Computed values

Crystal & Symmetry & Functional & one-dimensional r.m.s. amplitude of vibration of zirconium atoms at 298 K [Å] & one-dimensional r.m.s. amplitude of vibration of titanium atoms at 298 K [Å] & one-dimensional r.m.s. amplitude of vibration of nitrogen atoms at 298 K [Å] \\
\hline
ordered Zr$_{0.5}$Ti$_{0.5}$N & No. 123 & r2SCAN meta-GGA & 0.051 & 0.075 & 0.063 \\